Calculations on interstitial hydrogen (H(i)) in ErBi2O4Cl (space group P4/mmm, tetragonal) with DFT-HSE06 (remark: 4f levels left out) yield a (+1/0) CTL above the VBM of 2.45 eV and a (+1/0) CTL below the CBM of 0.00 eV.
Calculations on chromium on the zinc site (CrZn) in ZnWO4 (space group P2/c, monoclinic) with r2SCAN with HSE06 band edges (remark: further charges may be stable) yield a (+1/0) CTL above the VBM of 3.73 eV and a (+1/0) CTL below the CBM of 0.66 eV.
Calculations on Hf on Al's site next to O on N's site in wurtzite AlN (space group P63mc) with PBE0 yield a (+2/+1) CTL above the VBM of 4.37 eV, a (+1/0) CTL above the VBM of 4.58 eV, a (0/-1) CTL above the VBM of 5.25 eV and a (-1/-2) CTL above the VBM of 5.63 eV.
With PBE0, we obtain for a hafnium monovacancy (VHf) in HfZrO4 (space group Pc, monoclinic) (an ordered alloy) (remark: the host may rearrange around v_Hf(-1); v_Hf can rearrange into a lower defect) a (-1/-2) CTL above the VBM of 2.27 eV.
Calculations on interstitial phosphorus (P(i)) in B-Ta2O5 (space group C2/c, monoclinic) with r2SCAN with HSE06 band edges (remark: further charges may be stable) yield a (+5/+3) CTL above the VBM of 2.98 eV, a (+5/+3) CTL below the CBM of 1.71 eV, a (+3/-1) CTL above the VBM of 3.94 eV, a (+3/-1) CTL below the CBM of 0.75 eV, a (-1/-3) CTL above the VBM of 4.55 eV and a (-1/-3) CTL below the CBM of 0.14 eV.
Calculations on a magnesium-on-lanthanum antisite defect (MgLa) in double perovskite La2MgGeO6 with r2SCAN with HSE06 band edges (remark: further charges may be stable) yield a (+1/-1) CTL above the VBM of 0.97 eV and a (+1/-1) CTL below the CBM of 5.02 eV.
Calculations on a zinc monovacancy (VZn) in Hg2ZnS3 (space group Cmc21, orthorhombic) with r2SCAN with HSE06 band edges (remark: further charges may be stable) yield a (+4/+2) CTL above the VBM of 0.21 eV, a (+4/+2) CTL below the CBM of 1.05 eV, a (+2/0) CTL above the VBM of 0.58 eV, a (+2/0) CTL below the CBM of 0.68 eV, a (0/-2) CTL above the VBM of 0.76 eV and a (0/-2) CTL below the CBM of 0.50 eV.
With r2SCAN with HSE06 band edges, we obtain for nitrogen on the selenium site (NSe) in Cu3PSe4 (space group I-42m, tetragonal) a (0/-1) CTL above the VBM of 0.03 eV and a (0/-1) CTL below the CBM of 0.92 eV.
Calculations on O vacancy in NdBi2O4Br (space group P4/mmm) with r2SCAN with HSE06 band edges (remark: further charges may be stable; 4f levels left out) yield a (+2/+1) CTL above the VBM of 2.12 eV, a (+2/+1) CTL below the CBM of 0.02 eV, a (+1/0) CTL above the VBM of 2.13 eV and a (+1/0) CTL below the CBM of 0.01 eV.
With DD-RSH-CAM, we obtain for the sulfur self-interstitial (S(i)) in Cu2SiS3 (space group Cmc21, orthorhombic) (remark: further charges may be stable) a (0/-2) CTL above the VBM of 2.19 eV and a (0/-2) CTL below the CBM of 0.82 eV.
Calculations on F on Te's site in CoGeTe (space group Pbca) with r2SCAN with HSE06 band edges yield a (+1/0) CTL above the VBM of 0.21 eV and a (+1/0) CTL below the CBM of 0.58 eV.
Calculations on a substitutional copper dopant (CuC) in cubic diamond (C) with r2SCAN with HSE06 band edges yield a (+2/+1) CTL above the VBM of 0.28 eV, a (+2/+1) CTL below the CBM of 5.02 eV, a (+1/0) CTL above the VBM of 1.42 eV, a (+1/0) CTL below the CBM of 3.89 eV, a (0/-1) CTL above the VBM of 2.55 eV and a (0/-1) CTL below the CBM of 2.75 eV.
With r2SCAN+rVV10 with HSE06 band edges, we obtain for nickel on the indium site (NiIn) in 2H-InAs a (0/-1) CTL above the VBM of 0.26 eV and a (0/-1) CTL below the CBM of 0.21 eV.
With r2SCAN+rVV10 with HSE06 band edges, we obtain for nitrogen on the selenium site (NSe) in Si2SeS3 (space group Cm, monoclinic) a (0/-1) CTL above the VBM of 1.05 eV and a (0/-1) CTL below the CBM of 2.44 eV.
With DFT-HSE06, we obtain for nitrogen on the sulfur site (NS) in wurtz-kesterite Ag2ZnSiS4 (site 2a at 0.61 0.13 0.01) a (+1/0) CTL above the VBM of 0.18 eV, a (+1/0) CTL below the CBM of 2.77 eV, a (0/-1) CTL above the VBM of 0.31 eV and a (0/-1) CTL below the CBM of 2.65 eV.
Calculations on phosphorus on the silicon site (PSi) in Tb2SiCl2 (space group P-3m1, trigonal) with r2SCAN+rVV10 with HSE06 band edges (remark: Its formation energy is below zero at every Fermi level, so either the crystal takes up this defect in bulk, or a competing phase that would limit it isn't listed; 4f levels left out) yield a (+1/0) CTL above the VBM of 0.18 eV and a (+1/0) CTL below the CBM of 0.01 eV.
Calculations on a tellurium-on-zinc antisite defect (TeZn) in ZnBeTe2 (space group Pmn21, orthorhombic) with DFT-HSE06 (remark: further charges may be stable) yield a (+2/+1) CTL above the VBM of 0.05 eV, a (+2/+1) CTL below the CBM of 2.52 eV, a (+1/0) CTL above the VBM of 0.32 eV, a (+1/0) CTL below the CBM of 2.25 eV, a (0/-2) CTL above the VBM of 1.37 eV and a (0/-2) CTL below the CBM of 1.20 eV.
Calculations on a lithium monovacancy (VLi) in LiCa2C3H (space group P4/mbm, tetragonal) with DD-RSH-CAM yield a (0/-1) CTL above the VBM of 0.00 eV and a (0/-1) CTL below the CBM of 2.33 eV.
With DFT-HSE06, we obtain for a substitutional antimony dopant complexed with a substitutional phosphorus dopant (SbSi–PSi) in Si a (+2/+1) CTL above the VBM of 0.72 eV, a (+2/+1) CTL below the CBM of 0.42 eV, a (+1/0) CTL above the VBM of 0.77 eV and a (+1/0) CTL below the CBM of 0.38 eV.
Calculations on N on Se's site in MgHgSe2 (space group P3m1) (site 1b at 1/3 2/3 0.11) with DFT-HSE06 yield a (+3/-1) CTL above the VBM of 0.34 eV and a (+3/-1) CTL below the CBM of 0.81 eV.
With r2SCAN with HSE06 band edges, we obtain for iron on the magnesium site (Fe(Mg)) in CuMgVO4 (space group Cmcm, orthorhombic) a (+1/0) CTL above the VBM of 1.17 eV, a (+1/0) CTL below the CBM of 1.47 eV, a (0/-1) CTL above the VBM of 2.31 eV and a (0/-1) CTL below the CBM of 0.33 eV.
Calculations on an oxygen monovacancy (VO) in NaPbB5O9 (space group P21/c, monoclinic) (site 4e at 0.43 0.63 0.73) with DD-RSH-CAM (remark: further charges may be stable) yield a (+2/0) CTL above the VBM of 4.89 eV and a (+2/0) CTL below the CBM of 2.96 eV.
Calculations on nitrogen on the oxygen site complexed with nitrogen on the oxygen site (NO–NO) in quartz (SiO2) (space group P3221, trigonal) with PBE0 yield a (-1/-2) CTL above the VBM of 5.27 eV.
Calculations on thulium on the strontium site (TmSr) in BaSrO2 (space group R-3m, rhombohedral) with r2SCAN with HSE06 band edges (remark: further charges may be stable; 4f levels left out) yield a (+1/0) CTL above the VBM of 3.99 eV and a (+1/0) CTL below the CBM of 0.01 eV.